First-principles data

1. triclinic C₈H₈EuNO₉ in P-1, 151Eu Mössbauer parameters: r²SCAN+rVV10 europium isomer shift referenced to EuF₃ 0.7 mm/s